Computed values

alpha-Fe2O3, migration of the iron vacancy, ion charge: 3, path: the easiest | HSE06 on a learned potential's paths | E_m: 1.41 eV
CsCoRhS3 in P21/m | r2SCAN shifted to the HSE06 gap | calculated optical absorption onset relative to E_g: 0.08 eV | absorption threshold for vertical transitions at α = 10 μm⁻¹: 2.15 eV | direct optical absorption coefficient α at λ = 589 nm: 0.00 per μm | photovoltaic efficiency limit of a 0.5 μm film from direct optical transitions: 19.0 %
Pb3S2Se in Cmcm | DFT (LDA) (remark: doubtful: it includes the strain energy of another functional's geometry) | heat of formation: -0.6 eV atom⁻¹
hexagonal Sb2Te | r2SCAN + spin-orbit coupling (remark: The undoped crystal's own electrons and holes change the coefficient by 10 μV/K or more up to 10¹⁹ per cm³ at 300 K, up to 10²⁰ at 600 K and up to 10²⁰ at 900 K, and the second set's often at heavier doping and lower temperature too. Those values, of which some even have their sign reversed, hang on the gap, and on giving electrons and holes the same relaxation time. r2SCAN usually makes a gap too narrow) | σ/τ at zero doping and T = 300 K: 3.5 ×10¹⁸ per Ω m s | σ/τ at zero doping and T = 600 K: 12 ×10¹⁸ per Ω m s | σ/τ at zero doping and T = 900 K: 22 ×10¹⁸ per Ω m s